DFT results

Crystal; Symmetry; Theory; Remark; Result
Bi2CrS4; C2/m; r²SCAN; "has imaginary modes; may be too low, without LO-TO splitting"; highest lattice vibrational frequency 323 1/cm
SbS2; #12; r2SCAN+rVV10; -; "highest lattice vibrational frequency 482 1/cm; first moment of the normalized phonon density of states 186 1/cm; Debye characteristic temperature from the first moment of the phonon spectrum 357 K; largest frequency gap in the phonon band structure 129 1/cm; zero-point vibrational energy 34.6 meV/atom; specific heat at constant volume at 298 K 0.370 J g⁻¹ K⁻¹"
Pt2PdF9; #5; r²SCAN; -; "highest lattice vibrational frequency 597 1/cm; maximum ω_LO(Γ) 597 1/cm; first moment of the normalized phonon density of states 272 1/cm; Debye characteristic temperature from the first moment of the phonon spectrum 521 K; largest frequency gap in the phonon band structure 74 1/cm; zero-point vibrational energy 50.5 meV/atom"
AgSnO5P; #15; r²SCAN; -; "highest lattice vibrational frequency 1108 1/cm; maximum ω_LO(Γ) 1108 1/cm; first moment of the normalized phonon density of states 422 1/cm; Debye characteristic temperature from the first moment of the phonon spectrum 809 K; largest frequency gap in the phonon band structure 130 1/cm; zero-point vibrational energy 78.5 meV/atom"